Computed values

Calculations on Ca<sub>7</sub>Ge<sub>2</sub>Bi<sub>2</sub> in R-3m (temperature: 900, bands: hse06, carriers: holes, doping: 19) with AMSET without the carriers' screening of phonons (r²SCAN's bands fitted to HSE06's, with spin-orbit coupling) yield a p-type Seebeck coefficient S (10¹⁹ cm⁻³, 900 K, AMSET) of 282 μV K⁻¹, a p-type PF_max (AMSET, 900 K) of 4.0 μW/(cm K²), a (S²σ)_max for hole doping along the highest-PF axis (AMSET, T = 900 K) of 5.2 μW/(cm K²), a thermoelectric power factor (PF) anisotropy ratio, best/worst axis, with hole doping optimized for the best axis (AMSET, T = 900 K) of 3.5 and a figure of merit zT at 900 K and optimal hole doping, using an assumed value of κ<sub>l</sub> of 0.33.